DFT results

r2SCAN gives BaMnP2S8 [P-3] a nearest neighbours (P–S) of 2.00 Å, a nearest neighbours (Mn–S) of 2.37 Å and a nearest neighbours (Ba–S) of 3.42 Å.
r2SCAN+rVV10 gives Y2SnS4 [Fd-3m] a nearest neighbours (Sn–S) of 2.73 Å and a nearest neighbours (Y–S) of 2.74 Å.
r2SCAN gives LaCe5N6 [C2/m] a nearest neighbours (Ce–N) of 2.47 Å and a nearest neighbours (La–N) of 2.64 Å.
r2SCAN gives Ba3BiRu2O9 [C2/c] a nearest neighbours (Ru–O) of 1.93 Å, a nearest neighbours (Bi–O) of 2.28 Å and a nearest neighbours (Ba–O) of 2.75 Å.